Calculated properties

| compound | case | theory | 300 K emission peak width (FWHM) for capture of a CBM electron by the +1 charge state [eV] |
|---|---|---|---|
| 15R-ZnS | Fe at the Zn position (Fe_Zn), site 3a at 0 0 0.27 | r²SCAN with HSE06 band edges | 0.30 |